{"compound": "amorphous (TiO2)0.907(Ta2O5)0.093", "method": "r2SCAN+rVV10", "remark": "a learned potential made the glass; this method failed its lab check; its conductivities tend to be low", "κAF(100 K) [W m-1 K-1]": 0.468, "κAF(150 K) [W m-1 K-1]": 0.694, "κAF(200 K) [W m-1 K-1]": 0.863, "κAF(250 K) [W m-1 K-1]": 0.985, "κAF(400 K) [W m-1 K-1]": 1.19, "κAF(500 K) [W m-1 K-1]": 1.25}
{"compound": "amorphous La90Zr10 oxide", "method": "r2SCAN+rVV10", "remark": "a learned potential made the glass; this method failed its lab check; its conductivities tend to be low", "κAF(600 K) [W m-1 K-1]": 0.766}
{"compound": "amorphous C74H26 at 1.792 g/cm³", "method": "r2SCAN+rVV10", "remark": "a learned potential made the glass; this method failed its lab check; its conductivities tend to be low", "κAF(600 K) [W m-1 K-1]": 1.54}
{"compound": "amorphous In10S71Se19", "method": "r2SCAN+rVV10", "remark": "a learned potential made the glass; this method failed its lab check; its conductivities tend to be low", "κAF(600 K) [W m-1 K-1]": 0.151}
{"compound": "amorphous Ge13Se55Te32", "method": "r2SCAN+rVV10", "remark": "a learned potential made the glass; this method failed its lab check; its conductivities tend to be low", "κAF(100 K) [W m-1 K-1]": 0.123, "κAF(150 K) [W m-1 K-1]": 0.127, "κAF(200 K) [W m-1 K-1]": 0.129, "κAF(250 K) [W m-1 K-1]": 0.130, "κAF(400 K) [W m-1 K-1]": 0.131, "κAF(500 K) [W m-1 K-1]": 0.131}
{"compound": "amorphous (Al2O3)0.383(HfO2)0.582(Ta2O5)0.035", "method": "r2SCAN+rVV10", "remark": "a learned potential made the glass; this method failed its lab check; its conductivities tend to be low", "κAF(100 K) [W m-1 K-1]": 0.378, "κAF(150 K) [W m-1 K-1]": 0.562, "κAF(200 K) [W m-1 K-1]": 0.710, "κAF(250 K) [W m-1 K-1]": 0.823, "κAF(400 K) [W m-1 K-1]": 1.02, "κAF(500 K) [W m-1 K-1]": 1.08}
{"compound": "amorphous Ge27Te38Se35", "method": "r2SCAN+rVV10", "remark": "a learned potential made the glass; this method failed its lab check; its conductivities tend to be low", "κAF(100 K) [W m-1 K-1]": 0.118, "κAF(150 K) [W m-1 K-1]": 0.123, "κAF(200 K) [W m-1 K-1]": 0.125, "κAF(250 K) [W m-1 K-1]": 0.126, "κAF(400 K) [W m-1 K-1]": 0.127, "κAF(500 K) [W m-1 K-1]": 0.128}
{"compound": "amorphous C61Si39 (density 2.719 g/cm³)", "method": "r2SCAN+rVV10", "remark": "a learned potential made the glass; this method failed its lab check; its conductivities tend to be low", "κAF(100 K) [W m-1 K-1]": 0.503, "κAF(150 K) [W m-1 K-1]": 0.808, "κAF(200 K) [W m-1 K-1]": 1.03, "κAF(250 K) [W m-1 K-1]": 1.17, "κAF(400 K) [W m-1 K-1]": 1.40, "κAF(500 K) [W m-1 K-1]": 1.47}
{"compound": "amorphous (HfO2)0.51(TiO2)0.35(ZrO2)0.14", "method": "r2SCAN+rVV10", "remark": "a learned potential made the glass; this method failed its lab check; its conductivities tend to be low", "κAF(600 K) [W m-1 K-1]": 1.08}
{"compound": "amorphous (SiO2)0.715(ZrO2)0.249(B2O3)0.036", "method": "r2SCAN+rVV10", "remark": "a learned potential made the glass; the cells have voids; this method failed its lab check; its conductivities tend to be low", "κAF(100 K) [W m-1 K-1]": 0.377, "κAF(150 K) [W m-1 K-1]": 0.503, "κAF(200 K) [W m-1 K-1]": 0.591, "κAF(250 K) [W m-1 K-1]": 0.655, "κAF(400 K) [W m-1 K-1]": 0.772, "κAF(500 K) [W m-1 K-1]": 0.816}
{"compound": "amorphous Si0.7Al0.3O1.105N0.497", "method": "r2SCAN+rVV10", "remark": "a learned potential made the glass; this method failed its lab check; its conductivities tend to be low", "κAF(600 K) [W m-1 K-1]": 1.44}
{"compound": "amorphous Hf53Sr47 oxide", "method": "r2SCAN+rVV10", "remark": "a learned potential made the glass; this method failed its lab check; its conductivities tend to be low", "κAF(100 K) [W m-1 K-1]": 0.378, "κAF(150 K) [W m-1 K-1]": 0.489, "κAF(200 K) [W m-1 K-1]": 0.567, "κAF(250 K) [W m-1 K-1]": 0.621, "κAF(400 K) [W m-1 K-1]": 0.704, "κAF(500 K) [W m-1 K-1]": 0.729}
{"compound": "amorphous (PbO)0.424(ZrO2)0.4(Al2O3)0.176", "method": "r2SCAN+rVV10", "remark": "a learned potential made the glass; this method failed its lab check; its conductivities tend to be low", "κAF(100 K) [W m-1 K-1]": 0.312, "κAF(150 K) [W m-1 K-1]": 0.440, "κAF(200 K) [W m-1 K-1]": 0.532, "κAF(250 K) [W m-1 K-1]": 0.597, "κAF(400 K) [W m-1 K-1]": 0.699, "κAF(500 K) [W m-1 K-1]": 0.730}
{"compound": "amorphous Si70Al16Zr14 oxynitride with 38% N", "method": "r2SCAN+rVV10", "remark": "a learned potential made the glass; this method failed its lab check; its conductivities tend to be low", "κAF(600 K) [W m-1 K-1]": 1.20}
{"compound": "amorphous (In2O3)0.712(ZnO)0.198(Al2O3)0.09", "method": "r2SCAN+rVV10", "remark": "a learned potential made the glass; this method failed its lab check; its conductivities tend to be low", "κAF(100 K) [W m-1 K-1]": 0.437, "κAF(150 K) [W m-1 K-1]": 0.572, "κAF(200 K) [W m-1 K-1]": 0.666, "κAF(250 K) [W m-1 K-1]": 0.729, "κAF(400 K) [W m-1 K-1]": 0.825, "κAF(500 K) [W m-1 K-1]": 0.853}
{"compound": "amorphous Ga24Ge34Se42 (at.%)", "method": "r2SCAN+rVV10", "remark": "a learned potential made the glass; this method failed its lab check; its conductivities tend to be low", "κAF(100 K) [W m-1 K-1]": 0.219, "κAF(150 K) [W m-1 K-1]": 0.241, "κAF(200 K) [W m-1 K-1]": 0.250, "κAF(250 K) [W m-1 K-1]": 0.255, "κAF(400 K) [W m-1 K-1]": 0.261, "κAF(500 K) [W m-1 K-1]": 0.262}